According to r2SCAN meta-GGA, La4RuZn2 [C2/m] has an elastic constant C46 of -4.1 GPa. At the r2SCAN shifted to the HSE06 gap level, KSiBO4 [P31c, no. 159] shows a direct absorption onset at α = 1 μm⁻¹ of 8.91 eV, a theoretical onset–gap separation (E_onset − E_gap) of 1.60 eV, a direct absorption onset at α = 10 μm⁻¹ of 9.37 eV, a linear absorption coefficient (direct transitions, 589 nm) of 0.00 per μm and a maximum theoretical PV efficiency for a 0.5-micrometer-thick absorber (direct absorption only) of 0.0 %.